According to r2SCAN meta-GGA, Sr2FeH6 (Fm-3m, #225) has a total spin moment of 0.00 μB/formula unit.
At the vdW-DF-cx level, TlSmS2 (R-3m) (remark: 4f moments left out) shows a total spin moment of 0.00 μB/formula unit.
At the r2SCAN meta-GGA level, TiMoN2 (P63/mmc, #194) shows a total spin moment of 0.00 μB/formula unit.
At the r2SCAN+rVV10 level, Ga2Si4O11 (P1, #1) shows a total spin moment of 0.00 μB/formula unit.
At the r2SCAN meta-GGA level, RhZnAl2 (I4/mmm) shows a total spin moment of 0.00 μB/formula unit.
According to r2SCAN+rVV10, Pb(BF4)(PF6) (P1, #1) has a total spin moment of 0.00 μB/formula unit.
According to r2SCAN meta-GGA, TiTaB2 (P21/m, #11) has a total spin moment of 0.00 μB/formula unit.
At the r2SCAN+rVV10 level, ScPtGa (Pnma) shows a total spin moment of 0.00 μB/formula unit.
At the HSE06 hybrid DFT level, Ba2MnVO6 (P4/mmm, #123) (remark: another spin order may be lower) shows a total spin moment of 4.0 μB/formula unit.
According to r2SCAN+U, LuCrF5 (P4/m, #83) has a total spin moment of 0.00 μB/formula unit.
At the r2SCAN meta-GGA level, NaAcRh4 (F-43m, #216) shows a total spin moment of 0.00 μB/formula unit.
At the r2SCAN+rVV10 level, Cu2CdO4 (I41/a, #88) shows a total spin moment of 0.00 μB/formula unit.
At the DFT (PBEsol) level, SrNdPd2As2 (Imm2, #44) (remark: another spin order may be lower) shows a total spin moment of 3.13 μB/formula unit.
According to vdW-DF-cx, RuInO4 (P21/c, #14) (remark: other calculations of this phase find no net moment) has a total spin moment of 1.01 μB/formula unit.
At the r2SCAN+rVV10 level, Ga5As3Te3 (Pc, #7) shows a total spin moment of 0.00 μB/formula unit.
At the r2SCAN meta-GGA level, Zr2Cr30P19 (P-6, #174) shows a total spin moment of 0.00 μB/formula unit.